Computed values

| Compound | Symmetry | Method | Remark | Result |
|---|---|---|---|---|
| AgTmS2 | Pmma, no. 51 | r2SCAN+rVV10 | 4f moments left out | net moment 0.0 μB/atom |
| AlB2N2P | I-4m2, no. 119 | PBEsol | - | theoretical smallest direct gap 1.104 eV |